1. HfSiC2 (space group P-6m2): DFT (LDA) conventional cell volume 50.21 Å³, number of formula units Z 1, volume per atom 12.55 Å³
2. AgLi (space group P4/mmm): DFT-PBE conventional cell volume (2 atoms) 32.14 Å³
3. Zn3MgSe4 (space group Pm-3m): optB88-vdW conventional cell volume 161.2 Å³, number of formula units Z 1, volume per atom 20.15 Å³
4. Mo3MgS4 (space group P-1): DFT-r2SCAN conventional cell volume 283.7 Å³, number of formula units Z 2
5. Ni2TeSe3 (space group R-3m): r2SCAN+D3(BJ) conventional cell volume (hexagonal axes) 722.3 Å³, number of atoms in the cell 36
6. Ga4AsSb3 (space group Pmm2): PET-OMat-S (machine-learned potential) conventional cell volume 227.0 Å³, number of formula units Z 1
7. FeTaSi (space group Pnma): DFT (LDA) conventional cell volume 153.1 Å³, number of formula units Z 4
8. AlCr2TiC2 (space group P6_3/mmc): DFT-r2SCAN conventional cell volume 133.6 Å³, number of formula units Z 2
9. ordered Mg0.2Cd0.8O (space group P6_3mc): DFT-PBEsol conventional cell volume (20 atoms) 309.0 Å³
10. MnVAs2Br2 (space group Pm): DFT-PBEsol conventional cell volume 120.8 Å³, number of formula units Z 1
11. Ca4Ba2SeS5 (space group C2/m): SOGGA conventional cell volume 623.6 Å³, number of atoms in the cell 24, volume per atom 25.98 Å³
12. SnLi2N2 (space group P-3m1): DFT-r2SCAN conventional cell volume (Z = 1) 50.01 Å³, volume per atom 10.00 Å³
13. szomolnokite (FeSO4·H2O) (space group C2/c): RPBE conventional cell volume 409.3 Å³, number of atoms in the cell 36
14. NaOsO3 (space group Fd-3m): DFT-r2SCAN conventional cell volume (Z = 16) 1046 Å³
15. Sn6Mg2Na4B9N9Se10S6 (space group P-6m2): r2SCAN+rVV10 conventional cell volume (46 atoms) 880.9 Å³
16. InSbSe (space group Pnma): DFT-r2SCAN conventional cell volume 369.0 Å³, number of formula units Z 4, volume per atom 30.75 Å³
17. Fe2Ga2Ge (space group P-3m1): DFT-PBEsol (remark: not the ground state) conventional cell volume 68.61 Å³, number of atoms in the cell 5
18. Ge3C (space group P-4m2): GFN1-xTB (tight binding) conventional cell volume 73.12 Å³, number of formula units Z 1
19. CsMg2Cd2As3 (space group Pmmm): DFT-PBEsol conventional cell volume 212.4 Å³, number of atoms in the cell 8, volume per atom 26.56 Å³
20. CrCuF6 (space group R-3): r2SCANh conventional cell volume (hexagonal axes, Z = 3) 263.5 Å³
21. HgSb3 (space group I4/mmm): DFT-PBE conventional cell volume 216.3 Å³, number of formula units Z 2
22. Ag3ClF2 (space group I4/mmm): DFT-PBE conventional cell volume 216.5 Å³, number of formula units Z 2
23. Mo2CsF7 (space group P4/nbm): DFT-r2SCAN conventional cell volume (Z = 2) 347.0 Å³
24. B19 IrMo: PET-OMat-S (machine-learned potential) conventional cell volume 59.83 Å³, number of formula units Z 2, volume per atom 14.96 Å³